[rev-vdW-DF2] rhombohedral Bi10Te3 (R-3m): unit cell volume (hexagonal axes, Z = 3) = 1378 Å³
[MACE-MPA-0 (machine-learned potential)] Bi2RuFeO6 (R3): unit cell volume (hexagonal axes, Z = 3) = 390.1 Å³
[DFT-PBE] monoclinic U4Si3 (C2/m): unit cell volume = 256.6 Å³, number of atoms in the cell = 14
[DFT-PBEsol] trigonal Cu2SnP2 (P-3m1): unit cell volume (5 atoms) = 82.65 Å³
[DFT-PBE] PbFCl-type ZrOS: unit cell volume (Z = 2) = 83.35 Å³, volume per atom = 13.89 Å³
[DFT-r2SCAN] tetragonal K2ZnSiSe4 (I-42m): unit cell volume (Z = 2) = 415.0 Å³
[DFT-r2SCAN] Ba3Sr4(BO3)3F5 (P63mc): unit cell volume (Z = 2) = 703.2 Å³
[PET-OMat-S (machine-learned potential)] tetragonal CaCu4Zn2 (I4/mmm): unit cell volume (14 atoms) = 210.6 Å³, volume per atom = 15.04 Å³
[PET-MAD-S 1.6+D3(BJ) (machine-learned potential)] MgTe (R-3m): unit cell volume (hexagonal axes) = 387.6 Å³, number of formula units Z = 6, volume per atom = 32.30 Å³
[PET-OMAD-S (machine-learned potential)] Zr2C (R-3m): unit cell volume (hexagonal axes, 9 atoms) = 152.2 Å³, volume per atom = 16.91 Å³
[vdW-DF3-opt2] rhombohedral HoAu6 (R-3): unit cell volume (hexagonal axes) = 387.2 Å³, number of formula units Z = 3, volume per atom = 18.44 Å³
[rVV10] TiTe3 (P21/m): unit cell volume = 227.4 Å³, number of atoms in the cell = 8